DFT results

When Co<sub>2</sub>Si/InAlAs<sub>2</sub>(001) is calculated with r2SCAN with HSE06 band edges (remark: this method failed a lab check: a barrier's change between two contacts on one III–V crystal; this method failed a lab check: a barrier's change between two nitrides or other such compounds on Si or Ge), the barrier height Φ<sub>Bn</sub> is 0.63 eV and the barrier height Φ<sub>Bp</sub> is 0.73 eV.

When Fm-3m Al(100) on P4/nmm ThOTe(001) is calculated with r2SCAN+rVV10 with HSE06 band edges (remark: this method failed a lab check: a barrier's change between two metals on one substrate), the barrier height Φ<sub>Bn</sub> is -0.189 eV and the barrier height Φ<sub>Bp</sub> is 0.730 eV.

When a film of cubic ZrMo<sub>2</sub>(110) on orthorhombic MgTe<sub>2</sub>O<sub>5</sub>(001) is calculated with r2SCAN+rVV10 with HSE06 band edges (remark: this method failed a lab check: a barrier's change between two metals on one substrate), the barrier height Φ<sub>Bn</sub> is 1.51 eV and the barrier height Φ<sub>Bp</sub> is 1.76 eV.

We ran r2SCAN with hybrid band edges on an a-P<sub>0.8</sub>Sc<sub>0.2</sub>O<sub>2.3</sub>/GaN gate stack (remark: a learned potential made the glass; this method failed a lab check: barrier for electrons) and found that its CBO (insulator − the semiconductor) is 4.355 eV.

When an a-Ta<sub>0.8</sub>Al<sub>0.2</sub>O<sub>2.3</sub>/4H-SiC gate stack is calculated with r2SCAN with hybrid band edges (remark: a learned potential made the glass; this method failed a lab check: barrier for electrons), the CBO (insulator − the semiconductor) is 0.256 eV.

We ran r2SCAN+rVV10 with HSE06 band edges on a film of B<sub>27</sub>-TiB(101) on antifluorite Mg<sub>2</sub>Si(111) (remark: this method failed a lab check: a barrier's change between two metals on one substrate) and found that its barrier height Φ<sub>Bn</sub> is -0.07 eV and its barrier height Φ<sub>Bp</sub> is 0.61 eV.

When a film of hexagonal Ti<sub>2</sub>AlC(0001) on cubic C(100), lattice match 2 is calculated with r2SCAN+rVV10 with HSE06 band edges (remark: this method failed a lab check: a barrier's change between two metals on one substrate), the barrier height Φ<sub>Bn</sub> is 3.93 eV and the barrier height Φ<sub>Bp</sub> is 1.37 eV.

When monolayer WS<sub>2</sub> contacted by TaSe<sub>2</sub> is calculated with r2SCAN+rVV10 with HSE06 band edges (remark: this method failed a lab check: a barrier's change between two contacts, against spectra), the barrier height Φ<sub>Bn</sub> is 1.666 eV and the barrier height Φ<sub>Bp</sub> is 0.40 eV.